Simulation summary

Calculations on ordered Cs0.5K0.5NiF3 (space group #123) with DFT-r2SCAN yield a volume of the unit cell (10 atoms) of 136.3 Å³.